First-principles data

formula  symmetry  functional  remark  result
Sc4As2SbSe  P2/m  PET-OMat-S (machine-learned potential)  -  unit cell volume (8 atoms) 175.0 Å³; volume per atom 21.87 Å³
CuBiIn4  P4/mmm  WC  -  unit cell volume 156.6 Å³; number of atoms in the cell 6
In3GaN4  P3m1  PBE  -  unit cell volume 120.2 Å³; number of atoms in the cell 8
NbAgZn2  P4/mmm  r2SCAN  -  unit cell volume 62.80 Å³; number of formula units Z 1
L12 trinickel aluminide  -  r2SCAN  -  unit cell volume 44.08 Å³; number of formula units Z 1
Sr4Pd2Au  R-3m  r2SCAN  -  unit cell volume (hexagonal axes, 21 atoms) 635.6 Å³; volume per atom 30.27 Å³
Mg2ZnSeS2  Cmc21  HSE06  -  unit cell volume 549.6 Å³; number of formula units Z 4; volume per atom 22.90 Å³
Sn3Pb2SeTe4  C2/m  revPBE0  -  unit cell volume 653.8 Å³; number of atoms in the cell 20; volume per atom 32.69 Å³
defect chalcopyrite zinc thiogallate  I-4  PBE+D3  -  unit cell volume 290.6 Å³; number of formula units Z 2; volume per atom 20.76 Å³
Y2CuAu  Fm-3m  SCAN+rVV10  -  unit cell volume 343.5 Å³; number of atoms in the cell 16
Sc5Te2  Cmcm  r2SCAN  -  unit cell volume 646.0 Å³; number of formula units Z 4
AgIn4  I4/m  r2SCAN  -  unit cell volume (10 atoms) 238.4 Å³; volume per atom 23.84 Å³
In2Ga2AlN5  I-4m2  PBEsol  -  unit cell volume 253.8 Å³; number of formula units Z 2
barium zirconate  R-3  r2SCAN  -  unit cell volume (hexagonal axes, Z = 6) 491.7 Å³
Hf2TaPt6  Cmcm  r2SCAN  -  unit cell volume 603.0 Å³; number of formula units Z 4
AlB2P3  P3m1  PBE0-1/3  -  unit cell volume (6 atoms) 85.05 Å³
WMo3Se8  P-6m2  GFN1-xTB (tight binding)  doubtful: it relaxed to a cell whose proportions differ from the given one's by over 8%  unit cell volume 236.9 Å³; number of formula units Z 1
CdBeSSe  P3m1  r2SCAN+rVV10  -  unit cell volume (4 atoms) 83.25 Å³
Al3Ga2P2As3  Cm  r2SCAN  -  unit cell volume (20 atoms) 436.2 Å³
CdPdNiIn  F-43m  SevenNet-l3i5 (machine-learned potential)  -  unit cell volume 268.2 Å³; number of formula units Z 4
SrRh3O6  P21/m  r2SCAN  -  unit cell volume (40 atoms) 557.2 Å³
Ba3PbTa2O9  P-3m1  r2SCAN  -  unit cell volume 237.8 Å³; number of atoms in the cell 15
CsRbLi2Br2Cl2  Amm2  HSE06  -  unit cell volume 502.3 Å³; number of formula units Z 2; volume per atom 31.39 Å³
Mn2Pt3O8  R-3m  r2SCAN+U  -  unit cell volume (hexagonal axes, Z = 3) 477.0 Å³